crystal  symmetry  method  remark  result
Cs4BeAs2  R-3m  hybrid DFT (HSE06)  -  unit cell volume (hexagonal axes, 21 atoms) 917.7 Å³
HfZrGe2O8  I-4  SevenNet-0 (machine-learned potential)  -  cell volume V 256.4 Å³; number of formula units Z 2
InGa2Al3P6  P1  DFT-PBEsol  -  unit cell volume (Z = 1) 253.3 Å³; volume per atom 21.11 Å³
zirconium silicon selenide  P4/nmm  DFT (r2SCAN)  -  unit cell volume 112.7 Å³; number of formula units Z 2
K2Ce(PO4)2  I41/amd  AM05  -  cell volume V (52 atoms) 840.8 Å³
LaNi2In  Pmma  DFT (r2SCAN)  -  cell volume V (8 atoms) 154.6 Å³
gallium orthotantalate  P-421m  DFT-PBEsol  -  cell volume 130.2 Å³; number of atoms in the cell 12
K5AuAs2  R-3m  DFT-PBEsol  -  unit cell volume (hexagonal axes, Z = 3) 751.1 Å³; volume per atom 31.29 Å³
TiNi4  R-3m  hybrid DFT (HSE06)  doubtful: the cell isn't fully relaxed  cell volume (hexagonal axes, 15 atoms) 185.8 Å³; volume per atom 12.39 Å³
SrTaO2N  Ama2  DFT (r2SCAN)  -  unit cell volume 522.8 Å³; number of atoms in the cell 40
MnCo2In  Fm-3m  OFR2  -  cell volume V (Z = 4) 205.2 Å³; volume per atom 12.83 Å³
KLi2LaBi2  P-3m1  DFT-PBEsol  -  cell volume 178.1 Å³; number of formula units Z 1
B2 ScIr  Pm-3m  DFT (r2SCAN)  -  unit cell volume (2 atoms) 33.14 Å³; volume per atom 16.57 Å³
disodium metasilicate  Cmc21  B3LYP  -  unit-cell volume (24 atoms) 312.7 Å³; volume per atom 13.03 Å³
Sr2PtPd  Fm-3m  DFT-PBEsol  -  cell volume 383.2 Å³; number of formula units Z 4
Re4OsN  P-6m2  DFT (r2SCAN)  -  conventional cell volume 77.58 Å³; number of formula units Z 1
CePt4P2  Pnma  DFT (r2SCAN)  -  cell volume V (Z = 4) 478.8 Å³
Cr23B2C4  Imm2  DFT-PBE  -  cell volume (58 atoms) 593.9 Å³
V6FeNi  Pm-3  MS2  -  volume of the conventional unit cell (8 atoms) 98.56 Å³
DyCu2Si2  I4/mmm  DFT-PBEsol  -  volume of the conventional unit cell 153.0 Å³; number of formula units Z 2
CsK2PuCl6  R3  r²SCAN+U  -  unit cell volume (hexagonal axes, Z = 3) 1106 Å³
sulfuric anhydride  P21/c  r²SCAN+rVV10  -  cell volume V (Z = 4) 203.2 Å³
YZn3Si  I4mm  DFT (r2SCAN)  -  unit-cell volume (10 atoms) 171.7 Å³
GdBiO3  R-3  hybrid DFT (HSE06)  -  conventional cell volume (hexagonal axes, Z = 6) 483.0 Å³